Simulation summary

NbMn4Al [#216] by r2SCAN => DOS at EF 0.81 per eV per atom
SrPdPtGe2 [#119] by r2SCAN => DOS at EF 0.52 per eV per atom
Pt6AuGa [#123] by r2SCAN => DOS at EF 1.03 per eV per atom
Tl2Mn3Te6 [#12] by r²SCAN+rVV10 => DOS at EF 0.39 per eV per atom
TmFe6Ga6 [#71] by r2SCAN => DOS at EF 0.39 per eV per atom
Y3Pt4Ga2 [C2/m] by r2SCAN => DOS at EF 0.49 per eV per atom
ScFeNiAl [#216] by r2SCAN => DOS at EF 0.54 per eV per atom
CaLa2Zn2 [#63] by r2SCAN => DOS at EF 1.05 per eV per atom
La4SiPBr2 [#10] by r²SCAN+rVV10 => DOS at EF 0.48 per eV per atom
BiMnSbO6 [P42nm] by r²SCAN+U => DOS at EF 0.16 per eV per atom
Sr2RhZn4Ga3 [#115] by r2SCAN => DOS at EF 0.38 per eV per atom
SrLa2Ru [#160] by r2SCAN => DOS at EF 0.50 per eV per atom